Calculated properties

Compound  Symmetry  Theory  Average volume per atom [A^3/atom]
stannite-type CZGS  -  HSE03  18.9
monoclinic F8 K2 Ni3  C2/m, no. 12  r2SCAN+U  14.8